Calculated properties

We ran PBEsol on tetragonal AgAl3 (I4/mmm) and found that its ρ_0λ within the basal plane is 6.477 10⁻¹⁶ Ω m² and its c-axis resistivity–mean free path product is 7.268 10⁻¹⁶ Ω m².

When cubic Li (Im-3m) ((111) in-plane biaxial strain of -2.25%) is calculated with PBEsol, the ρ_0λ within the basal plane is 9.147 10⁻¹⁶ Ω m², the c-axis resistivity–mean free path product is 9.304 10⁻¹⁶ Ω m², the strain energy per atom is 1.699 meV/atom and the average of the two in-plane principal stresses (tension taken as positive) is -0.693 GPa.

When WTiGe2Si2 (P4mm) is calculated with PBEsol, the ρ_0λ within the basal plane is 12.83 10⁻¹⁶ Ω m², the c-axis resistivity–mean free path product is 20.08 10⁻¹⁶ Ω m², the ν_VRH is 0.189, the longitudinal sound speed in the polycrystalline material is 6.449 km/s, the shear sound speed (polycrystalline) is 3.994 km/s and the Θ_D (elastic) is 539.2 K.

When β-brass (CuZn) (Pm-3m) ((111) in-plane biaxial strain of -1%) is calculated with PBEsol, the ρ_0λ within the basal plane is 6.982 10⁻¹⁶ Ω m², the c-axis resistivity–mean free path product is 7.038 10⁻¹⁶ Ω m², the strain energy per atom is 2.058 meV/atom and the average of the two in-plane principal stresses (tension taken as positive) is -2.989 GPa.

We ran PBEsol on yuanjiangite (AuSn) and found that its ρ_0λ within the basal plane is 10.33 10⁻¹⁶ Ω m² and its c-axis resistivity–mean free path product is 11.99 10⁻¹⁶ Ω m².

When body-centered cubic Mo (+3% strain along the [111] axis, no transverse cell relaxation) is calculated with revPBE, the ρ_0λ within the basal plane is 6.447 10⁻¹⁶ Ω m², the c-axis resistivity–mean free path product is 6.364 10⁻¹⁶ Ω m², the strain energy per atom is 16.09 meV/atom and the uniaxial stress σ (positive in tension) is 10.02 GPa.

When gamma′-TaCo3 (-1% strain applied along the [001] axis) is calculated with PBEsol, the ρ_0λ within the basal plane is 9.364 10⁻¹⁶ Ω m², the c-axis resistivity–mean free path product is 9.522 10⁻¹⁶ Ω m², the strain energy per atom is 1.023 meV/atom and the uniaxial stress σ (positive in tension) is -2.825 GPa.

We ran PBEsol on rhombohedral TiMoC (R3m) (fixed TiTaC cell) and found that its ρ_0λ within the basal plane is 15.09 10⁻¹⁶ Ω m² and its c-axis resistivity–mean free path product is 12.20 10⁻¹⁶ Ω m².

When cubic ZrC ((001) in-plane biaxial strain of +2.25%) is calculated with PBEsol, the ρ_0λ within the basal plane is 29.04 10⁻¹⁶ Ω m², the c-axis resistivity–mean free path product is 32.75 10⁻¹⁶ Ω m², the strain energy per atom is 20.67 meV/atom and the average of the two in-plane principal stresses (tension taken as positive) is 11.02 GPa.

We ran r2SCAN on hexagonal HfMoN2 (P-6m2) and found that its ρ_0λ within the basal plane is 36.12 10⁻¹⁶ Ω m² and its c-axis resistivity–mean free path product is 111.0 10⁻¹⁶ Ω m².

We ran PBE on B2 RuAl (Pm-3m) (-2.25% biaxial strain in the (111) plane, other dimensions held) and found that its ρ_0λ within the basal plane is 5.361 10⁻¹⁶ Ω m², its c-axis resistivity–mean free path product is 5.533 10⁻¹⁶ Ω m², its strain energy per atom is 22.94 meV/atom and its average of the two in-plane principal stresses (tension taken as positive) is -12.63 GPa.

When AlB2-type LuB2 (P6/mmm) is calculated with r2SCAN, the ρ_0λ within the basal plane is 10.38 10⁻¹⁶ Ω m² and the c-axis resistivity–mean free path product is 12.46 10⁻¹⁶ Ω m².

When hexagonal NbVN2 (P-6m2) is calculated with PBEsol, the ρ_0λ within the basal plane is 44.63 10⁻¹⁶ Ω m² and the c-axis resistivity–mean free path product is 72.21 10⁻¹⁶ Ω m².

When trigonal CuIr (P-3m1) (fixed RuIr cell) is calculated with r2SCAN, the ρ_0λ within the basal plane is 6.680 10⁻¹⁶ Ω m² and the c-axis resistivity–mean free path product is 8.844 10⁻¹⁶ Ω m².

When Pd (Fm-3m) (+2.4% uniaxial strain along [001]) is calculated with r2SCAN, the ρ_0λ within the basal plane is 4.352 10⁻¹⁶ Ω m², the c-axis resistivity–mean free path product is 4.291 10⁻¹⁶ Ω m², the strain energy per atom is 1.808 meV/atom and the uniaxial stress σ (positive in tension) is 1.754 GPa.

When hcp Re (P63/mmc) is calculated with r2SCAN, the ρ_0λ within the basal plane is 7.303 10⁻¹⁶ Ω m² and the c-axis resistivity–mean free path product is 4.577 10⁻¹⁶ Ω m².

We ran PBE on trigonal TaWC (P3m1) and found that its ρ_0λ within the basal plane is 11.80 10⁻¹⁶ Ω m² and its c-axis resistivity–mean free path product is 10.01 10⁻¹⁶ Ω m².

We ran PBEsol on tetragonal TiRu2Al (P4/mmm) and found that its ρ_0λ within the basal plane is 10.87 10⁻¹⁶ Ω m² and its c-axis resistivity–mean free path product is 7.550 10⁻¹⁶ Ω m².

When γ-MoC is calculated with r2SCAN, the ρ_0λ within the basal plane is 16.15 10⁻¹⁶ Ω m² and the c-axis resistivity–mean free path product is 20.09 10⁻¹⁶ Ω m².

We ran PBEsol on NiAs-type IrSn ((0001) in-plane biaxial strain of -0.8%) and found that its ρ_0λ within the basal plane is 9.663 10⁻¹⁶ Ω m², its c-axis resistivity–mean free path product is 14.39 10⁻¹⁶ Ω m², its strain energy per atom is 1.924 meV/atom and its average of the two in-plane principal stresses (tension taken as positive) is -2.038 GPa.

We ran PBEsol on trigonal HfMoC (P3m1) and found that its ρ_0λ within the basal plane is 17.27 10⁻¹⁶ Ω m² and its c-axis resistivity–mean free path product is 21.75 10⁻¹⁶ Ω m².

We ran r2SCAN on AgCuRu (P3m1) (on the lattice of AgCuAl) and found that its ρ_0λ within the basal plane is 6.188 10⁻¹⁶ Ω m² and its c-axis resistivity–mean free path product is 10.94 10⁻¹⁶ Ω m².

When tetragonal TiMo2 (I4/mmm) (fixed WMo2 cell) is calculated with r2SCAN, the ρ_0λ within the basal plane is 6.196 10⁻¹⁶ Ω m² and the c-axis resistivity–mean free path product is 13.81 10⁻¹⁶ Ω m².

When tetragonal NiCoSi2 (P4/mmm) (fixed RuCoSi2 cell) is calculated with PBEsol, the ρ_0λ within the basal plane is 7.871 10⁻¹⁶ Ω m² and the c-axis resistivity–mean free path product is 9.951 10⁻¹⁶ Ω m².